trigonal SrIr₂O₆ [P3̄1m] | HSE | unit cell volume: 126.3 Å³ | number of atoms in the cell: 9
tetragonal Nb₃ZrTi₂N₆ [P4/mmm] | GGA-PBEsol | unit cell volume: 124.4 Å³ | number of atoms in the cell: 12
tetragonal NbI₄Br [I4] | r2SCAN+rVV10 | unit cell volume: 473.4 Å³ | number of atoms in the cell: 12
rhombohedral NaIn₂PuBr₆ [R3] | r2SCAN+rVV10 | unit cell volume (hexagonal axes, Z = 3): 1027 Å³
tetragonal LaNbS₄ [I4/mcm] | r2SCAN+rVV10 | unit cell volume (Z = 4): 709.7 Å³ | volume per atom: 29.57 Å³
Fe5Pb [P-3m1] | SOGGA11 | unit cell volume (Z = 1): 85.99 Å³
ε-Ag3Sn [Pmmn] | PET-OMat-S (machine-learned potential) | unit cell volume (Z = 2): 155.7 Å³ | volume per atom: 19.46 Å³
NbCoGe [Pnma] | r2SCAN+rVV10+SOC | volume of the conventional unit cell: 165.9 Å³ | number of atoms in the cell: 12
trigonal K₂PtSi₂ [P3̄m1] | PET-OMat-S (machine-learned potential) | unit cell volume (Z = 1): 190.2 Å³
trigonal MnAg₁₁O₂ [P3̄m1] | r²SCAN | unit cell volume: 221.3 Å³ | number of formula units Z: 1
rhombohedral NiTeS₂ [R3̄m] | GGA-PBEsol | cell volume (hexagonal axes, 12 atoms): 228.9 Å³
HfZr4C5 [I4/mmm] | GGA-PBEsol | volume of the unit cell (20 atoms): 252.4 Å³
monoclinic GeSiO₄ [P2₁] | GGA-PBEsol | conventional cell volume: 176.3 Å³ | number of formula units Z: 2
monoclinic SnPbInI₇ [Cm] | rev-vdW-DF2 | unit cell volume (20 atoms): 799.7 Å³
antiperovskite Ca3SnO [Pm-3m] | r²SCAN | conventional cell volume: 112.5 Å³ | number of atoms in the cell: 5
Ti3Po2O10 [C2/c] | r²SCAN | unit-cell volume (Z = 4): 720.6 Å³
monoclinic In₆S₇ [P2₁/m] | PET-OMat-S (machine-learned potential) | conventional cell volume (26 atoms): 627.2 Å³
tetragonal Sn₂SiPTe₂ [P4̄m2] | rVV10 | unit-cell volume (6 atoms): 159.7 Å³
NiRhAl3 [Cmcm] | r²SCAN | unit cell volume: 263.3 Å³ | number of atoms in the cell: 20 | volume per atom: 13.16 Å³
monoclinic LiFeF₃ [Cc] | r2SCAN+U | unit cell volume (Z = 4): 214.0 Å³
monoclinic NaTi₃TeS₄ [P2₁/m] | r²SCAN | conventional cell volume (18 atoms): 364.9 Å³ | volume per atom: 20.27 Å³
tetragonal Ta₂Pt₉Ni [P4/mmm] | EAM (force field) | unit cell volume: 182.2 Å³ | number of formula units Z: 1
trigonal Ba₅LaTh₂₅P₃₂ [P3m1] | r²SCAN | unit cell volume (63 atoms): 1690 Å³
trigonal Au₆GeBi₂ [P3̄m1] | GGA-PBEsol | unit cell volume: 181.6 Å³ | number of atoms in the cell: 9 | volume per atom: 20.18 Å³
tetragonal IrGa₄Al [I4/mcm] | r²SCAN | unit cell volume (Z = 4): 398.4 Å³
tetragonal HfZrPtAu [P4mm] | GGA-PBEsol | cell volume V (4 atoms): 74.33 Å³
CsRbPd2O4 [Amm2] | r²SCAN | conventional cell volume: 364.6 Å³ | number of formula units Z: 2
rhombohedral GdTlTe₂ [R3̄m] | r²SCAN | cell volume (hexagonal axes): 425.8 Å³ | number of formula units Z: 3
hexagonal TaAl₂ [P6₂22] | GGA-PBEsol | conventional cell volume: 148.3 Å³ | number of formula units Z: 3
Hg6Se4TeS [Cm] | Stillinger-Weber (force field) | cell volume: 683.0 Å³ | number of formula units Z: 2
trigonal BaMgO₂ [P3₁21] | r2SCAN+rVV10 | unit cell volume (12 atoms): 201.6 Å³
monoclinic Cs₂Be₂BrCl₅ [Cm] | optPBE-vdW | volume of the unit cell: 588.7 Å³ | number of formula units Z: 2